Calculated properties

PET-OMat-S+D3(BJ) (machine-learned potential) gives Ga3AlN2P2 (Cm) (+0.75% uniaxial strain along [010]) a volume per atom of 15.3 Å³ per atom.
PET-OMat-S (machine-learned potential) gives orthorhombic CuRu$_3$Ti$_4$ (Pmmm) a volume per atom of 14.6 Å³ per atom.
r2SCAN+D3(BJ) predicts that rhombohedral carbon diselenide (R$\bar{3}$c) (at 1 GPa) has a volume per atom of 26.4 Å³ per atom.
PET-OMAD-S (machine-learned potential) gives monoclinic Mo$_4$ZrHfO$_{16}$ (Pm) (-0.8% biaxial strain in the (001) plane) a volume per atom of 17.7 Å³ per atom.
PBEsol gives trigonal AlIn$_3$PAs$_3$ (P3m1) a volume per atom of 26.1 Å³ per atom.
LAK gives orthorhombic Ta$_4$CN$_3$ (Pmm2) a volume per atom of 11.2 Å³ per atom.
PBEsol predicts that cubic GaY$_3$O (Pm$\bar{3}$m) has a volume per atom of 20.0 Å³ per atom.
r2SCAN gives BiMgVO5 (P21/c) a volume per atom of 13.9 Å³ per atom.